Task: estimate the r2SCAN result for orthorhombic SnIn2SiP4 in Fmm2, No. 42.
Answer: interband ε2 (0.5 eV) 0.00, interband ε2 (0.75 eV) 0.08, interband ε2 (1 eV) 3.9, interband ε2 (1.25 eV) 15, interband ε2 (1.5 eV) 18 and interband ε2 (2 eV) 9.6

Task: estimate the r2SCAN result for orthorhombic Ir4La3P4 in Immm, No. 71.
Answer: interband ε2 (0.5 eV) 25, interband ε2 (0.75 eV) 18, interband ε2 (1 eV) 21, interband ε2 (1.25 eV) 19, interband ε2 (1.5 eV) 15 and interband ε2 (2 eV) 15

Task: estimate the r2SCAN result for cubic SnRhRuMg in F-43m, No. 216.
Answer: interband ε2 (0.5 eV) 21, interband ε2 (0.75 eV) 11, interband ε2 (1 eV) 8.6, interband ε2 (1.25 eV) 8.9, interband ε2 (1.5 eV) 13 and interband ε2 (2 eV) 16

Task: estimate the r2SCAN result for tetragonal PdMoNb2 in P4/mmm, No. 123.
Answer: interband ε2 (0.5 eV) 67, interband ε2 (0.75 eV) 55, interband ε2 (1 eV) 37, interband ε2 (1.25 eV) 27, interband ε2 (1.5 eV) 26 and interband ε2 (2 eV) 33

Task: estimate the r2SCAN result for tetragonal CrTa2B2 in P4/mbm, No. 127.
Answer: interband ε2 (3 eV) 17 and interband ε2 (5 eV) 12

Task: estimate the r2SCAN result for tetragonal SnAu3Ba in I4mm, No. 107.
Answer: interband ε2 (3 eV) 6.8 and interband ε2 (5 eV) 5.8

Task: estimate the r2SCAN result for tetragonal In2ZnAu7Sb2 in I4/mmm, No. 139.
Answer: interband ε2 (3 eV) 7.2 and interband ε2 (5 eV) 4.0

Q: What does r2SCAN give for Ti2IrPtCu2In2 in P-4m2?
A: The interband ε2 (3 eV) is 15 and the interband ε2 (5 eV) is 12.

Q: What does r2SCAN+rVV10 give for monoclinic Bi2PdBa2 in C2/m, No. 12?
A: The interband ε2 (3 eV) is 10 and the interband ε2 (5 eV) is 6.5.

Task: estimate the r2SCAN+rVV10 result for orthorhombic CuBaP in Cmcm, No. 63.
Answer: interband ε2 (3 eV) 5.9 and interband ε2 (5 eV) 6.5

Q: What does r2SCAN give for tetragonal Zn2Ni6CN in P4/mmm, No. 123?
A: The interband ε2 (0.5 eV) is 82, the interband ε2 (0.75 eV) is 43, the interband ε2 (1 eV) is 19, the interband ε2 (1.25 eV) is 15, the interband ε2 (1.5 eV) is 12 and the interband ε2 (2 eV) is 14.

Task: estimate the r2SCAN result for Ca2AgGe in P4/mmm.
Answer: interband ε2 (0.5 eV) 61, interband ε2 (0.75 eV) 32, interband ε2 (1 eV) 16, interband ε2 (1.25 eV) 16, interband ε2 (1.5 eV) 12 and interband ε2 (2 eV) 12

Q: What does r2SCAN give for Mg2IrCu3 in R-3m?
A: The interband ε2 (0.5 eV) is 48, the interband ε2 (0.75 eV) is 43, the interband ε2 (1 eV) is 29, the interband ε2 (1.25 eV) is 31, the interband ε2 (1.5 eV) is 25 and the interband ε2 (2 eV) is 25.

Q: What does r2SCAN give for hexagonal Ni12La2P7 in P-6, No. 174?
A: The interband ε2 (3 eV) is 11 and the interband ε2 (5 eV) is 8.6.

Task: estimate the r2SCAN result for SrMgPt2Sn in I-4m2.
Answer: interband ε2 (0.5 eV) 64, interband ε2 (0.75 eV) 34, interband ε2 (1 eV) 24, interband ε2 (1.25 eV) 22, interband ε2 (1.5 eV) 16 and interband ε2 (2 eV) 9.2

Task: estimate the r2SCAN+rVV10 result for Au3Bi5Sb in P31m.
Answer: interband ε2 (3 eV) 5.8 and interband ε2 (5 eV) 3.3

Q: What does r2SCAN give for cubic AlV6P in Pm-3, No. 200?
A: The interband ε2 (0.5 eV) is 97, the interband ε2 (0.75 eV) is 54, the interband ε2 (1 eV) is 48, the interband ε2 (1.25 eV) is 43, the interband ε2 (1.5 eV) is 31 and the interband ε2 (2 eV) is 31.

Task: estimate the r2SCAN+rVV10 result for trigonal MnTeS in P3m1, No. 156.
Answer: interband ε2 (0.5 eV) 16, interband ε2 (0.75 eV) 15, interband ε2 (1 eV) 16, interband ε2 (1.25 eV) 18, interband ε2 (1.5 eV) 13 and interband ε2 (2 eV) 16

Task: estimate the r2SCAN result for ZrMnCoSi2 in I-4m2.
Answer: interband ε2 (0.5 eV) 38, interband ε2 (0.75 eV) 25, interband ε2 (1 eV) 23, interband ε2 (1.25 eV) 19, interband ε2 (1.5 eV) 23 and interband ε2 (2 eV) 22

Task: estimate the r2SCAN result for rhombohedral CaGeSi in R-3m, No. 166.
Answer: interband ε2 (0.5 eV) 0.15, interband ε2 (0.75 eV) 0.48, interband ε2 (1 eV) 1.6, interband ε2 (1.25 eV) 4.4, interband ε2 (1.5 eV) 6.4 and interband ε2 (2 eV) 15

Q: What does r2SCAN give for Ca2MgPd in P4/mmm?
A: The interband ε2 (3 eV) is 4.8 and the interband ε2 (5 eV) is 3.4.

Task: estimate the r2SCAN result for RuB in I41md.
Answer: interband ε2 (3 eV) 17 and interband ε2 (5 eV) 11

Q: What does r2SCAN give for trigonal Ag3MgCa2 in P-3m1, No. 164?
A: The interband ε2 (3 eV) is 2.2 and the interband ε2 (5 eV) is 3.3.

Q: What does r2SCAN give for hexagonal Zr3C2P in P63/mmc, No. 194?
A: The interband ε2 (3 eV) is 11 and the interband ε2 (5 eV) is 8.6.